First-principles data

| compound | space group | case | theory | remark | formation energy at the VBM for charge state +3 [eV] | formation energy at the VBM for charge state +2 [eV] | formation energy at the VBM for charge state +1 [eV] |
|---|---|---|---|---|---|---|---|
| Al₂SiO₅ | Pnnm, no. 58 | Alᵢ defect, in the growth that favours it most | r2SCAN with HSE06 band edges | further charges may be stable | -5.93 | -3.65 | -0.07 |